Na<sub>8</sub>GeO<sub>3</sub>N<sub>2</sub> [P1, #1] by DFT-HSE06 -> calculated direct gap E<sub>g</sub>^dir 1.75 eV
K<sub>3</sub>SbO [P-1, #2] by DFT-HSE06 -> calculated direct gap E<sub>g</sub>^dir 1.51 eV, calculated fundamental gap including spin–orbit effects 1.36 eV
Ca<sub>2</sub>Ge<sub>3</sub>O<sub>8</sub> [C2/m, #12] by DFT-HSE06 -> calculated direct gap E<sub>g</sub>^dir 5.45 eV
Ba<sub>2</sub>NdNbO<sub>6</sub> [Fm-3m, #225] by DFT-r2SCAN (remark: 4f levels left out) -> calculated direct gap E<sub>g</sub>^dir 3.50 eV
La<sub>2</sub>OSBr<sub>2</sub> [Pmc2<sub>1</sub>, #26] by r2SCAN+rVV10 -> calculated direct gap E<sub>g</sub>^dir 2.94 eV
Sr<sub>3</sub>Ce<sub>2</sub>HfN<sub>6</sub> [C2/m, #12] by DFT-HSE06 -> calculated direct gap E<sub>g</sub>^dir 1.88 eV, calculated fundamental gap including spin–orbit effects 1.84 eV, calculated lowest direct bandgap including spin-orbit interaction 1.84 eV
ordered In<sub>0.25</sub>Al<sub>0.75</sub>Sb [I-42m, #121] by DFT-HSE06 -> calculated direct gap E<sub>g</sub>^dir 1.72 eV
EuZr(AsO4)2 [C2/m] by DFT-HSE06 -> calculated direct gap E<sub>g</sub>^dir 1.58 eV
Mg2HgS3 [Fdd2] by DFT-HSE06 -> calculated direct gap E<sub>g</sub>^dir 2.75 eV, calculated fundamental gap including spin–orbit effects 2.74 eV, calculated lowest direct bandgap including spin-orbit interaction 2.74 eV
Cs<sub>2</sub>HfO<sub>3</sub> [Cmce, #64] by DFT-HSE06 -> calculated direct gap E<sub>g</sub>^dir 4.78 eV, volumetric mass density 5.40 g/cm3, E<sub>hull</sub> (compound itself excluded from the hull) 59 meV atom⁻¹
AgCuInCl6 [C2] by DFT-r2SCAN -> calculated direct gap E<sub>g</sub>^dir 0.35 eV
Rb<sub>3</sub>Tl<sub>2</sub>Cl<sub>3</sub>F<sub>2</sub> [I4/mmm, #139] by DFT-HSE06 -> calculated direct gap E<sub>g</sub>^dir 5.05 eV, calculated fundamental gap including spin–orbit effects 4.75 eV, calculated lowest direct bandgap including spin-orbit interaction 4.88 eV
LiTl<sub>2</sub>AgTe<sub>2</sub> [Ibam, #72] by DFT-HSE06 -> calculated direct gap E<sub>g</sub>^dir 1.21 eV, calculated fundamental gap including spin–orbit effects 0.95 eV, calculated lowest direct bandgap including spin-orbit interaction 1.07 eV
Rb<sub>2</sub>SrCdBr<sub>6</sub> [P2<sub>1</sub>/c, #14] by r2SCAN+rVV10 -> calculated direct gap E<sub>g</sub>^dir 4.13 eV
RbK2UF6 [R3] by r2SCAN+U -> calculated direct gap E<sub>g</sub>^dir 0.87 eV, calculated fundamental gap including spin–orbit effects 0.63 eV
Li2BaSnS4 [I-42m] by DFT-HSE06 -> calculated direct gap E<sub>g</sub>^dir 3.58 eV, calculated fundamental gap including spin–orbit effects 3.59 eV, calculated lowest direct bandgap including spin-orbit interaction 3.59 eV [experiment: band gap 3.07 eV (tetragonal)]
KBF<sub>4</sub> [P2<sub>1</sub>3, #198] by DFT-HSE06 -> calculated direct gap E<sub>g</sub>^dir 10.31 eV
Ba2ZnTeS5 [Cmc21] by DFT-HSE06 -> calculated direct gap E<sub>g</sub>^dir 1.31 eV, calculated fundamental gap including spin–orbit effects 1.06 eV, calculated lowest direct bandgap including spin-orbit interaction 1.25 eV
Cs<sub>2</sub>RbBr<sub>3</sub> [Immm, #71] by r2SCAN+rVV10 -> calculated direct gap E<sub>g</sub>^dir 4.84 eV
C<sub>6</sub>H<sub>6</sub>N<sub>2</sub>O [P2<sub>1</sub>/c, #14] by DFT-HSE06 -> calculated direct gap E<sub>g</sub>^dir 4.62 eV, calculated fundamental gap including spin–orbit effects 4.62 eV
Rb<sub>2</sub>OsF<sub>8</sub> [Imm2, #44] by DFT-r2SCAN -> calculated direct gap E<sub>g</sub>^dir 1.69 eV, calculated fundamental gap including spin–orbit effects 1.33 eV
Ag<sub>2</sub>ZnSiTe<sub>2</sub>S<sub>2</sub> [C2, #5] by DFT-HSE06 -> calculated direct gap E<sub>g</sub>^dir 1.64 eV, volumetric mass density 5.18 g/cm3, E<sub>hull</sub> (compound itself excluded from the hull) 98 meV atom⁻¹
Na<sub>3</sub>MnCr<sub>2</sub>O<sub>6</sub> [C2/m, #12] by r2SCAN+U -> calculated direct gap E<sub>g</sub>^dir 1.45 eV
SnSb<sub>2</sub>Te<sub>4</sub> [R-3m, #166] by DFT-HSE06 -> calculated direct gap E<sub>g</sub>^dir 0.35 eV
ilmenite-type MnGeO3 [R-3] by DFT-HSE06 -> calculated direct gap E<sub>g</sub>^dir 3.74 eV, volumetric mass density 5.60 g/cm3, E<sub>hull</sub> (compound itself excluded from the hull) 9 meV atom⁻¹ [experiment: MnGeO3 (orthopyroxene, Pbca): density 4.777 g/cm³ (calculated from lattice constants, X-ray diffraction)]
ZrTiIr<sub>2</sub>Bi<sub>2</sub> [Pm, #6] by DFT-HSE06 -> calculated direct gap E<sub>g</sub>^dir 1.10 eV, calculated fundamental gap including spin–orbit effects 1.01 eV, calculated lowest direct bandgap including spin-orbit interaction 1.01 eV
NiMn<sub>2</sub>Ti<sub>3</sub>(PO<sub>4</sub>)<sub>6</sub> [R3, #146] by DFT-HSE06 -> calculated direct gap E<sub>g</sub>^dir 3.59 eV
beta-GeS<sub>2</sub> by HSE06+D3 -> calculated direct gap E<sub>g</sub>^dir 3.50 eV
cristobalite-type PON [I2<sub>1</sub>2<sub>1</sub>2<sub>1</sub>, #24] by DFT-HSE06 -> calculated direct gap E<sub>g</sub>^dir 7.28 eV
C<sub>9</sub>H<sub>6</sub>BrNO<sub>2</sub> [P2<sub>1</sub>/c, #14] by DFT-HSE06 -> calculated direct gap E<sub>g</sub>^dir 3.88 eV, calculated fundamental gap including spin–orbit effects 3.87 eV
LiBa<sub>3</sub>Sc<sub>2</sub>InSb<sub>2</sub>O<sub>5</sub> [I-4m2, #119] by r2SCANh -> calculated direct gap E<sub>g</sub>^dir 1.64 eV, volumetric mass density 5.70 g/cm3, E<sub>hull</sub> (compound itself excluded from the hull) 27 meV atom⁻¹
Ca<sub>2</sub>AgScTe<sub>4</sub> [P2/m, #10] by DFT-HSE06 -> calculated direct gap E<sub>g</sub>^dir 1.27 eV, calculated fundamental gap including spin–orbit effects 0.76 eV, calculated lowest direct bandgap including spin-orbit interaction 0.98 eV